Compound, Space group, Theory, Result
calcium magnesium sulfide (Ca3MgS4), P4/mmm, r2SCAN, electron Frohlich coupling 3.09; electron polaron binding 94 meV; electron polaron mass 1.1 m_e; hole Frohlich coupling 3.61; hole polaron binding 110 meV; hole polaron mass 2.0 m_e
CH3NH3AsO2·H2O, P2_1, r2SCAN+rVV10 and r2SCAN, electron Frohlich coupling 4.95; electron polaron binding 299 meV; hole Frohlich coupling 5.67; mean longitudinal polar phonon 58 meV
InGaSeS, P-3m1, r2SCAN+rVV10 and r2SCAN, electron Frohlich coupling 0.306; electron polaron binding 10 meV; electron polaron mass 0.16 m_e; hole Frohlich coupling 0.638; hole polaron binding 22 meV; hole polaron mass 0.42 m_e
diopside-type CaMgGe2O6, -, r2SCAN, electron Frohlich coupling 1.85; electron polaron binding 129 meV; electron polaron mass 0.58 m_e; hole Frohlich coupling 5.55; mean longitudinal polar phonon 68 meV
KInBr3, P-3, r2SCAN+rVV10 and r2SCAN, electron Frohlich coupling 4.09; electron polaron binding 73 meV; electron polaron mass 2.4 m_e; hole Frohlich coupling 7.59; mean longitudinal polar phonon 17 meV